Calculated properties

Calculations on K₂HfReO₆ (space group R3̄m) with r²SCAN+rVV10 yield a volume of the unit cell (hexagonal axes, Z = 6) of 849.0 Å³ and a volume per atom of 14.15 Å³. With r²SCAN+U, we obtain for V₆O₁₁ (space group Cmcm) a volume of the unit cell (Z = 4) of 746.0 Å³. Calculations on Bi₂MoO₆ (space group I4̄2m) with HSE yield a volume of the unit cell of 280.8 Å³ and a number of formula units Z of 2. With r²SCAN+rVV10, we obtain for LiAgPbI₄ (space group Imma) a volume of the unit cell (Z = 4) of 1007 Å³. With GGA-PBEsol, we obtain for Ba₂UMnS₆ (space group Fm3̄m) a volume of the unit cell (40 atoms) of 950.5 Å³. Calculations on Mg₂ZnHg₄Te₇ (space group R3m) with PET-MAD-S 1.6 (machine-learned potential) yield a volume of the unit cell (hexagonal axes) of 1428 Å³ and a number of formula units Z of 3. With r²SCAN, we obtain for TiVS₂ (space group P6₃/mmc) a volume of the unit cell of 121.0 Å³ and a number of atoms in the cell of 8. Calculations on Cs₂KZrCl₆ (space group Fm3̄m) with r²SCAN+rVV10 yield a volume of the unit cell of 1299 Å³ and a number of formula units Z of 4. Calculations on CoCu (space group P6̄m2) with GGA-PBEsol yield a volume of the unit cell of 21.78 Å³, a number of formula units Z of 1 and a volume per atom of 10.89 Å³. With r²SCAN, we obtain for CuPt-ordered InGaAs₂ (space group R3m) a volume of the unit cell (hexagonal axes) of 307.6 Å³, a number of formula units Z of 3 and a volume per atom of 25.63 Å³. With r²SCAN, we obtain for Cu₂MgGeTe₄ (space group I4̄) a volume of the unit cell of 455.2 Å³ and a number of formula units Z of 2. Calculations on Hg2SeTe (space group P-4m2) with Stillinger-Weber (force field) yield a volume of the unit cell of 123.3 Å³, a number of atoms in the cell of 4 and a volume per atom of 30.84 Å³.